DFT results

Pt2In (P6_3/mmc, #194), 5 GPa
functional: r²SCAN+SOC
computed band gap: 0.00 eV